r2SCAN+rVV10 fit to orders run on MnNBr (space group #59) finished: spin-wave bandwidth (total-energy mapping method) = 98 meV, Weiss temperature θ from a fit to spin-configuration energies = 337 K, Curie temperature TC in the mean-field approximation (energy-mapping method) = 337 K, spin-wave stiffness D from energy mapping = 56 meV Å²